According to r²SCAN+rVV10, tetragonal sodium lanthanum selenide (NaLa4Se5) in I4/m has a L* value of 46, a CIE 1976 a* coordinate of -9, a yellowness (b*) of 11 and a C* of 14.

According to r²SCAN+rVV10, the monoclinic Y2SiO5(11-1)/fcc Pd(111) interface (remark: this method missed its lab check) has a static relative permittivity of the film normal to the interface of 11.6.

According to DFT-r2SCAN, the (100) face of monoclinic copper germanide (Cu7Ge3) in C2/m has a surface energy γ of 0.94 J/m^2.

At the r²SCAN+rVV10 level, monoclinic cesium potassium rhenium sulfide (CsKReS4) in P2_1/m shows an electronic density of states N(EF) with SO coupling of 0.43 per eV per atom.

According to DFT-HSE06, the (110) surface of CuZn2AlS4 in I-42m (ending in Zn2S2 over CuAlS2, from the bulk band edges) has a surface ionization potential of 6.43 eV.

At the DFT-r2SCAN level, Ca3Y3ScS8 in R-3m shows a L* value of 37, a CIE 1976 a* coordinate of -4, a yellowness (b*) of -11 and a C* of 12.

According to DFT-HSE06, the (110) face of monoclinic copper hafnium sulfide (Cu2HfS3) in C2/m (3.6 Å thick film) has a surface electron affinity (EA) of 4.00 eV.

According to PET-MAD-S 1.6 (machine-learned potential), orthorhombic AgAlSeTe in I2_12_12_1 (remark: without LO-TO splitting) has a highest phonon wavenumber at q = 0 (without LO–TO splitting) of 336 cm-1.